Electrons in Bi2GeTe4 [R-3m] was studied in r2SCAN with spin–orbit coupling (remark: The undoped crystal's own electrons and holes change the coefficient by 10 μV/K or more up to 10¹⁸ per cm³ at 300 K, up to 10¹⁹ at 600 K and up to 10²⁰ at 900 K, and the second set's often at heavier doping and lower temperature too. Those values, of which some even have their sign reversed, hang on the gap, and on giving electrons and holes the same relaxation time. r2SCAN usually makes a gap too narrow. HSE06 gives these bands a gap of 0.07 eV), where its 900 K Seebeck coefficient when doped to 1e+18 carriers per cubic centimeter equals 61 μV/K, its 900 K Seebeck coefficient when doped to 1e+19 carriers per cubic centimeter equals 39 μV/K and its 900 K Seebeck coefficient when doped to 1e+20 carriers per cubic centimeter equals -103 μV/K.
Within mTASK, YNbO4 [P2/c] is found to have a hole conductivity effective mass (directional harmonic mean) of 1.825 m_e.
orthorhombic Ba2ZnAs2(010) on a monoclinic MgWO4(010) substrate was studied in r2SCAN+rVV10, where its interface separation energy equals 0.966 J/m2, its shortest interatomic distance across the interface equals 2.73 Å and its interface dipole potential equals -0.775 eV.
V_O in zirconium diphosphate [Pnnm] (lattice site 8h, frac. coords 0.2 0.93 0.27, in the growth limit where the defect forms most readily) was studied in r2SCAN with HSE06 band edges (remark: further charges may be stable; The perfect crystal gains by a distortion that a defect or a carrier set off in another calculation, so it is probably unstable at 0 K, and these numbers are for the undistorted form), where its energy of formation for net charge +2 with the electron chemical potential at the VBM equals -2.79 eV, its energy of formation for net charge +1 with the electron chemical potential at the VBM equals -1.00 eV, its energy of formation for net charge 0 with the electron chemical potential at the VBM equals 1.40 eV, its energy of formation for net charge -1 with the electron chemical potential at the VBM equals 7.12 eV, its energy of formation for net charge -2 with the electron chemical potential at the VBM equals 12.99 eV and its energy of formation for net charge -3 with the electron chemical potential at the VBM equals 19.47 eV.